monticellite (CaMgSiO₄) (Pnma); r²SCAN+U, at the ground state's structure; estimated depth of Ce³⁺'s 5d level below the conduction band 0.95 eV
KNaGeO₃ (Pna2₁); DFT (r2SCAN); highest phonon frequency 868 cm-1; highest longitudinal phonon frequency at gamma 868 cm-1; mean phonon frequency 315 cm-1; Debye temperature of the mean phonon frequency 604 K; widest phonon gap 117 cm-1; zero point energy 58.6 meV/atom
4H-SiC (P6₃mc), point defect H_C, Wyckoff position 2a (0, 0, 0.19); r²SCAN with HSE06 band edges (remark: further charges may be stable); zero phonon line (hole capture at charge 0) 2.03 eV; relaxation energy (hole capture at charge 0) 0.45 eV; mean phonon energy (hole capture at charge 0) 76 meV; lower bound on the Huang Rhys factor (hole capture at charge 0) 5.9; classical barrier to nonradiative capture (hole capture at charge 0) 1.40 eV; emission peak if radiative (hole capture at charge 0) 1.58 eV
GdAl2Ge2 (P-3m1); DFT (r2SCAN); energy of formation -0.48 eV/atom
InVSbF₆ (P3); r²SCAN+U+rVV10 and HSE06; electronic permittivity 3.07; ionic permittivity 13.1; refractive index 1.75; birefringence 0.083; reflectance below the gap 0.075; electronic polarisability 14.2 Å³ per formula unit
Cs₃MnI₅ (I4/mcm); r²SCAN+U+rVV10; gap slope with pressure -140 meV/GPa; computed gap slope with log volume 1.60 eV; computed least direct gap slope with log volume 1.60 eV; log moment slope with log volume 0.00; hydrostatic bulk modulus 11.4 GPa
LBO (LiB₃O₅); DFT (r2SCAN); electron density of states mass 0.87 m_e; effective density of conduction states at 300 K 2e+19 per cm³; distance to the next conduction band 0.57 eV; hole mass 5.2 m_e; hole density of states mass 5.6 m_e; effective density of valence states at 300 K 3.4e+20 per cm³
Sn₃S₄Se₂, point defect P_Se in a sheet, 25% P-doped; DFT (r2SCAN) (remark: doubtful); net spin moment of the cell 0.333 μB; largest spin moment on one atom 0.084 μB